Simulation summary

Calculations on Al1 Ga4 P5 (R3m) with GFN1-xTB (tight binding) yield a volume of the unit cell (hexagonal axes) of 668.0 Å³ and a number of formula units Z of 3.
Calculations on MgAl2B6 (P6/mmm) with HSE12s+SOC yield a volume of the unit cell of 77.72 Å³ and a number of atoms in the cell of 9.
Calculations on Al2HfTe5 (P-1) with r²SCAN+rVV10 yield a volume of the unit cell (Z = 8) of 2179 Å³ and a volume per atom of 34.04 Å³.
With MACE-MPA-0 (machine-learned potential), we obtain for NbAg5Sn2 (Pmm2) a volume of the unit cell (8 atoms) of 154.6 Å³.